Calculated properties

Formula	Space group	Theory	Result
TiO2-II	Pbcn	DFT (PBE)	unit cell volume (Z = 4) 125.9 Å³
MgSiSb2	R-3m	DFT (PBE)	unit cell volume (hexagonal axes, 12 atoms) 300.8 Å³
rock-salt barium telluride	Fm-3m	r²SCAN+rVV10	unit cell volume 345.4 Å³; number of formula units Z 4
tetradymite-type Sb2Te2S	-	DFT (r2SCAN)	unit cell volume (hexagonal axes) 468.0 Å³; number of formula units Z 3
LiCa2Tl	Fm-3m	DFT (PBEsol)	unit cell volume (Z = 4) 440.8 Å³
TiHfMg2O6	Fm-3m	DFT (LDA)	unit cell volume 471.0 Å³; number of atoms in the cell 40; volume per atom 11.77 Å³
LuCoIrGe2	I-4m2	vdW-DF2	unit cell volume (10 atoms) 180.4 Å³
TaTiAl	P4/nmm	DFT (r2SCAN)	unit cell volume (Z = 2) 102.2 Å³; volume per atom 17.03 Å³
AlGaO2	R-3m	DFT (PBEsol)	unit cell volume (hexagonal axes) 124.3 Å³; number of formula units Z 3; volume per atom 10.36 Å³
ZnHgSe2	Pna2_1	DFT (PBEsol)	unit cell volume 405.3 Å³; number of formula units Z 4
BiAg2Ca2Sb	Pmc2_1	r²SCAN+D3(BJ)-ATM	unit cell volume (Z = 2) 303.6 Å³
Sr2TiRuO6	P4/mmm	DFT (PBE)	unit cell volume (Z = 1) 122.6 Å³
PdCs2Te2	C2/m	HSEsol	unit cell volume (Z = 2) 368.5 Å³
InPd2Ti2	P4/mbm	DFT (r2SCAN)	unit cell volume (Z = 2) 169.4 Å³; volume per atom 16.94 Å³
Cd4RbP2As	R-3m	PET-OMat-S (machine-learned potential)	unit cell volume (hexagonal axes, 24 atoms) 644.9 Å³
PtRh3	Pmm2	BEEF-vdW	unit cell volume (Z = 1) 59.01 Å³